Calculated properties

Hg1 Se1 Te3 Zn3 (Pmm2)
functional: r²SCAN
unit cell volume: 228.3 Å³
number of formula units Z: 1

C16H10O6 (P21/c)
functional: r2SCAN+rVV10
cell volume V: 610.6 Å³
number of atoms in the cell: 64

Al1 B1 S3 (Cmc21)
functional: r2SCAN+rVV10
unit cell volume: 334.0 Å³
number of formula units Z: 4

Al1 As5 Ga4 (I-4)
functional: PET-OMat-S (machine-learned potential)
conventional cell volume (20 atoms): 475.4 Å³

CaSe2O5 (C2/c)
functional: r2SCAN+D3(BJ)
volume of the unit cell: 495.8 Å³
number of atoms in the cell: 32

Ca2 Mn2 Pd1 Sb4 (P4mm)
functional: r²SCAN
unit cell volume: 221.2 Å³
number of atoms in the cell: 9

W3MoRu2 (P4/mmm)
functional: HSE06
unit cell volume: 90.18 Å³
number of formula units Z: 1

Be2 O7 Sb2 (P-1)
functional: PBEsol
unit cell volume (Z = 1): 113.7 Å³
volume per atom: 10.34 Å³